First-principles data

At the DFT-PBEsol level, Ba2MnO3 [Immm] shows a cell volume of 198.6 Å³, a number of atoms in the cell of 12 and a volume per atom of 16.55 Å³. According to DFT (LDA), Hf4C3N [Cmmm] has a volume of the conventional unit cell (Z = 2) of 188.7 Å³. According to SevenNet-l3i5+D3(BJ) (machine-learned potential), KSbO2 [C2/c] (remark: doubtful: it relaxed to a cell whose proportions differ from the given one's by over 8%) has a cell volume of 295.4 Å³, a number of formula units Z of 4 and a volume per atom of 18.47 Å³. According to DFT-r2SCAN, SrLu2Y9Zn2S10 [P4/nmm] has a cell volume of 1051 Å³ and a number of atoms in the cell of 48. At the DFT-PBEsol level, AlTaO4 [I41md] shows a unit cell volume (24 atoms) of 248.0 Å³ and a volume per atom of 10.33 Å³. At the DFT-PBEsol level, HgZnSeTe [P3m1] shows a volume of the unit cell of 226.8 Å³, a number of atoms in the cell of 8 and a volume per atom of 28.35 Å³. At the MACE-MPA-0 (machine-learned potential) level, Pb2TeSe [P4/mmm] shows a unit cell volume (4 atoms) of 132.1 Å³. According to DFT-r2SCAN, Rb2Te5 [C2/m] has a volume of the unit cell (14 atoms) of 564.6 Å³. At the DFT-r2SCAN level, Rh4Zn3Ge [P4/mmm] shows a volume of the unit cell (Z = 1) of 106.6 Å³ and a volume per atom of 13.32 Å³. At the DFT-PBE level, ScTaPb2Ge2 [C2] shows a conventional cell volume (Z = 2) of 252.4 Å³. At the r²SCAN+U level, Ca2AlCrO5 [Ima2] shows a unit-cell volume of 423.4 Å³, a number of atoms in the cell of 36 and a volume per atom of 11.76 Å³. According to DFT-r2SCAN, ThTa2O7 [Cmcm] has a volume of the unit cell of 484.4 Å³, a number of atoms in the cell of 40 and a volume per atom of 12.11 Å³.